First-principles data

| Formula | Space group | Theory | Remark | Result |
|---|---|---|---|---|
| rhombohedral magnesium hafnate | R-3 | r2SCAN+rVV10 | - | total magnetic moment 0.00 μB per formula unit |
| Ru2FeV | Fm-3m | DFT (r2SCAN) | - | total spin moment 4.66 μB/formula unit |
| rhombohedral CsGeBr3 | R3m | vdW-DF-cx | - | total spin moment 0.00 μB per formula unit |
| cubic Fr₂NaYbI₆ | Fm-3m | r2SCAN+rVV10 | - | total magnetic moment per formula unit 0.00 μB |
| rhombohedral InGeTe | R-3m | optB86b-vdW | - | magnetic moment per formula unit 0.00 μB |
| tetragonal Ti₂Cu₅Pd | I4/mmm | DFT-PBEsol | another spin order may be lower | magnetic moment per formula unit 1.05 μB |
| CaMn2As2 | P-3m1 | DFT (r2SCAN) | not the ground state | total magnetic moment 9.80 μB per formula unit |
| LaY2Fe8Ni | R3m | DFT (r2SCAN) | another spin order may be lower | total magnetic moment per formula unit 17.78 μB |